Calculated properties

[PBEsol] ordered GeS0.25Te0.75 (R-3m): lowest ω_opt(Γ) (< 0 if imaginary) = -101.6 cm-1
[r2SCAN] Pd2Mg4Y (P42/mnm): lightness in the CIE L*a*b* color space = 89, CIELAB a* (+ red, − green) = -2, b* = 12, C* (CIELAB color) = 13
[r²SCAN with HSE06 band edges] β-Ga2O3 (100) contacted by MgIn (remark: this method failed its lab check): φBn = 0.65 eV, φBp = 3.54 eV
[r2SCAN] CdTe (F-43m), Mn migration by the interstitial mechanism, zinc-blende, charge +2, unpaired electrons: 5 (remark: The lowest form's or the saddle's largest moves, in the smaller cell and then in HSE06, add up to over 0.8 Å, so HSE06's value is less sure): three-dimensional migration energy = 0.60 eV
[r²SCAN+rVV10 with HSE06 band edges] ZrAc2Cs2Se6 (C2/m), point defect Ac_Cs (remark: further charges may be stable): no. of unpaired electrons for defect charge +2 = 0.00, no. of unpaired electrons for defect charge +1 = 1
[r2SCAN] In4MnCuS8 (R3m), at 600 kelvin (remark: metallic, and in good metals electrons carry most of the heat; the lattice part leaves out scattering by electrons, so may be too high): lattice thermal conductivity κL in the a direction = 1.8 W/mK, lattice thermal conductivity along the b axis = 1.8 W/mK, lattice thermal conductivity along [001] = 1.6 W/mK
[r²SCAN+D4] YAu3 (Pmmn): cell parameter a = 4.997 Å, lattice constant b = 6.153 Å, c = 5.099 Å
[r2SCAN] Rh8Co (I4/mmm): dNN(Rh–Rh) = 2.63 Å, nearest-neighbour Co–Rh distance = 2.65 Å
[PBEsol] TaRuCo (P63/mmc), +3% uniaxial strain along [0001]: volume = 13.7 A^3/atom
[r2SCAN] Ti4InSiC2 (P-6m2): volume = 13.9 A^3/atom
[r²SCAN+U] PdMnAgO4 (Imma), at 300 kelvin: a-axis κph within one 100 nm crystallite = 3.7 W/mK, lattice contribution to the thermal conductivity along b within one grain of size 100 nm = 4.6 W/mK, intragranular κ_lat along the c axis (grain size 100 nm) = 2.3 W/mK
[r2SCAN] AlTlPo2 (I4/mcm), under biaxial strain of +1.5% in the (001) plane: volume = 34.7 A^3/atom